According to DFT-PBEsol, VCuZn6 (P4/mmm) has a volume of the unit cell of 105.7 Å³ and a number of atoms in the cell of 8.

According to DFT-PBEsol, orthorhombic MoGe2 has a volume of the unit cell (Z = 4) of 185.8 Å³.

At the DFT (LDA) level, zinc-blende ScN (F-43m) shows a volume of the unit cell (8 atoms) of 110.5 Å³.

According to DFT-r2SCAN, LiNi2Al (Fm-3m) has a volume of the unit cell of 178.2 Å³, a number of atoms in the cell of 16 and a volume per atom of 11.14 Å³.

According to DFT-r2SCAN, NaTl3Se4 (P4/mcc) has a volume of the unit cell of 445.9 Å³ and a number of formula units Z of 2.

According to DFT-r2SCAN, Mg4RuCu3 (P4/mmm) has a volume of the unit cell (Z = 1) of 120.1 Å³ and a volume per atom of 15.01 Å³.

According to PET-MAD-S 1.6 (machine-learned potential), GeO2 (Cc) has a volume of the unit cell (Z = 8) of 387.2 Å³.

According to DFT-r2SCAN, PdS (P6_3/mmc) has a volume of the unit cell (Z = 2) of 65.01 Å³.

At the DFT-r2SCAN level, Pd2BeAl (P2_1) shows a volume of the unit cell of 104.5 Å³, a number of atoms in the cell of 8 and a volume per atom of 13.06 Å³.

According to PET-OMat-S+D3(BJ) (machine-learned potential), Cd3Hg2ZnTe6 (P3m1) has a volume of the unit cell of 405.3 Å³ and a number of formula units Z of 1.

According to DFT-PBE, ZrTaSi2 (Pmc2_1) has a volume of the unit cell (Z = 2) of 131.7 Å³ and a volume per atom of 16.47 Å³.

At the MACE-MPA-0 (machine-learned potential) level, Sn4Cd2STe5 (P3m1) shows a volume of the unit cell of 361.1 Å³, a number of formula units Z of 1 and a volume per atom of 30.09 Å³.

According to r²SCAN+rVV10, Y2CBr2 (P-3m1) has a volume of the unit cell (5 atoms) of 118.5 Å³.

At the r²SCAN+SOC level, YPt3B2 (P6/mmm) shows a volume of the unit cell of 84.24 Å³ and a number of formula units Z of 1.

At the r²SCAN+U level, LiEuNiF6 (P-31c) shows a volume of the unit cell (18 atoms) of 224.8 Å³ and a volume per atom of 12.49 Å³.

At the DFT-r2SCAN level, TiTaZnC (R3m) shows a volume of the unit cell (hexagonal axes) of 168.0 Å³ and a number of atoms in the cell of 12.

According to PET-OMat-S (machine-learned potential), Pt3NiGeSi3 (Pm) has a volume of the unit cell (Z = 1) of 119.3 Å³.

According to DFT-r2SCAN, RbKAgTiOF5 (Imm2) has a volume of the unit cell of 320.8 Å³, a number of formula units Z of 2 and a volume per atom of 16.04 Å³.

At the DFT-r2SCAN level, K4Cu4S5 (Cmmm) shows a volume of the unit cell of 595.9 Å³ and a number of atoms in the cell of 26.

At the DFT-r2SCAN level, SrCuSn2 (Cmcm) shows a volume of the unit cell of 407.8 Å³ and a number of atoms in the cell of 16.

At the rVV10 level, GeSe2 (R-3m) shows a volume of the unit cell (hexagonal axes, Z = 3) of 211.9 Å³.

At the DFT-PBE level, WC (P6_3mc) shows a volume of the unit cell (Z = 4) of 101.6 Å³.

At the DFT-r2SCAN level, Hf2CN (R-3m) shows a volume of the unit cell (hexagonal axes) of 144.5 Å³ and a number of atoms in the cell of 12.

According to SevenNet-0 (machine-learned potential), CdSmPd (P-62m) has a volume of the unit cell of 206.8 Å³ and a number of atoms in the cell of 9.

According to DFT-HSE06, Nb3Pb (Cmcm) has a volume of the unit cell of 307.2 Å³ and a number of formula units Z of 4.

According to DFT-r2SCAN, SiC (Pmma) has a volume of the unit cell of 85.15 Å³, a number of atoms in the cell of 8 and a volume per atom of 10.64 Å³.

According to SevenNet-0 (machine-learned potential), YScAl2N4 (C2) has a volume of the unit cell of 357.0 Å³ and a number of formula units Z of 4.

According to DFT-PBEsol, MgHgCdS3 (P3m1) has a volume of the unit cell (12 atoms) of 291.2 Å³.

According to DFT-r2SCAN, ordered CdSe0.5Te0.5 (P-4m2) has a volume of the unit cell of 128.0 Å³ and a number of atoms in the cell of 4.

At the MACE-MPA-0 (machine-learned potential) level, Na2O (Pn-3m) shows a volume of the unit cell (6 atoms) of 126.7 Å³.

At the rigid-ion Morse (force field) level, CaZnO2 (R-3m) shows a volume of the unit cell (hexagonal axes, Z = 6) of 270.1 Å³.

According to DFT-PBE, Sn5Ge2Si5 (Pmm2) has a volume of the unit cell (Z = 1) of 328.0 Å³ and a volume per atom of 27.33 Å³.